According to hybrid DFT (HSE06), potassium ferrite (KFeO2) (I-42d) has a unit cell volume (Z = 4) of 254.9 Å³.
According to DFT (LDA), half-Heusler MgNiSb (F-43m) has a unit cell volume of 211.6 Å³ and a number of formula units Z of 4.
At the MACE-MPA-0 (machine-learned potential) level, aluminum tantalate (AlTaO4) (Cmmm) shows a unit cell volume of 127.4 Å³ and a number of atoms in the cell of 12.
According to DFT (PBE), BNbO4 (I41/amd) has a unit cell volume (Z = 4) of 217.0 Å³.